DFT results

| Formula | Space group | Case | Method | Remark | Result |
|---|---|---|---|---|---|
| YScOSe$_2$ | Pnma, orthorhombic | $\mathrm{V_{Se}}$ defect | the study of a defect in HSE06 (on r2SCAN's structures) | - | donor level below the CBM (HSE06) 0.17 eV; distance of the deepest anion-vacancy transition level from the closest band edge in HSE06 0.74 eV |
| wurtzite BP | - | $\mathrm{Sn_{B}}$ defect | a hydrogen-like model (on r2SCAN's band mass) | a hydrogen-like estimate | donor level below the CBM (HSE06) 0.06 eV; deepest defect level from the nearest band edge (HSE06) 0.06 eV |